## Cs2SiCl4Br2 in I4/mmm
DFT (r2SCAN) results
cell volume (Z = 2): 571.1 Å³

## Ca2Cu2SbAs in Imma
hybrid DFT (HSE06) results
cell volume (24 atoms): 517.0 Å³

## Ti3NbCo4Si4 in Pm
hybrid DFT (HSE06) results
cell volume: 171.2 Å³
number of atoms in the cell: 12

## Ba3Al2MoO9 in P-3m1
DFT (r2SCAN) results
cell volume: 185.4 Å³
number of atoms in the cell: 15

## GdNi in Cmcm
DFT-PBE results
cell volume (8 atoms): 165.2 Å³

## K2AlH5 in P4/mmm
DFT (r2SCAN) results
cell volume (Z = 1): 122.8 Å³

## CaWSe4 in I41/a
DFT-PBEsol results
cell volume (Z = 4): 643.0 Å³

## α-SnO in P4/nmm
vdW-DF results
remark: doubtful: it relaxed to a cell whose proportions differ from the given one's by over 8%
cell volume (4 atoms): 85.17 Å³

## GaAlGeO5 in P-1
r2SCAN+rVV10 results
cell volume: 320.6 Å³
number of formula units Z: 4
volume per atom: 10.02 Å³

## HfTiN2 in P-6m2
optB88-vdW results
cell volume: 42.45 Å³
number of formula units Z: 1

## LaPd2CuGa2 in Cmmm
DFT (r2SCAN) results
cell volume: 213.2 Å³
number of atoms in the cell: 12

## Ba2BiBr in R-3m
rSCAN results
cell volume (hexagonal axes): 524.6 Å³
number of formula units Z: 3
volume per atom: 43.72 Å³

## Ni3BiSbS2 in R-3m
DFT (r2SCAN) results
cell volume (hexagonal axes, 21 atoms): 369.0 Å³

## Nb2Cr2C3 in C2/m
DFT (r2SCAN) results
cell volume: 155.7 Å³
number of atoms in the cell: 14
volume per atom: 11.12 Å³

## HfMo2TiO8 in Pmmm
DFT-PBE results
cell volume: 141.0 Å³
number of atoms in the cell: 12

## Bi8Te9S3 in Pm
rev-vdW-DF2 results
cell volume: 664.2 Å³
number of atoms in the cell: 20